We ran GGA-PBEsol on LaCuSi [P6_3/mmc] (-1.5% uniaxial strain along [11-20]) and found that its density of states N(E) averaged over approximately EF ± 0.2 eV is 0.623 states/eV per atom, its E(ε) − E(0) is 2.062 meV atom⁻¹ and its longitudinal stress in uniaxial tension (+) or compression (−) is -1.788 GPa. When AuIn [P4/mmm] is calculated with GGA-PBEsol, the density of states N(E) averaged over approximately EF ± 0.2 eV is 0.371 states/eV per atom and the average electron speed at the Fermi level is 11.45 10⁵ m/s. When MnCo [Pmma] (+1% biaxial strain in the (001) plane, other dimensions held) is calculated with GGA-PBEsol, the density of states N(E) averaged over approximately EF ± 0.2 eV is 1.027 states/eV per atom, the average electron speed at the Fermi level is 2.702 10⁵ m/s, the E(ε) − E(0) is 4.772 meV atom⁻¹ and the direction-averaged in-plane stress σip (positive for tension) is 7.245 GPa. We ran GGA-PBEsol on Mo4C3 [Cmmm] and found that its density of states N(E) averaged over approximately EF ± 0.2 eV is 0.425 states/eV per atom, its modulus of rigidity (Hill average) is 194.8 GPa, its polycrystalline Young's modulus (Hill) is 490.4 GPa, its Poisson's ratio (Voigt–Reuss–Hill average) is 0.259, its longitudinal wave velocity of the polycrystalline aggregate is 8.116 km s⁻¹ and its isotropic aggregate VS is 4.630 km s⁻¹.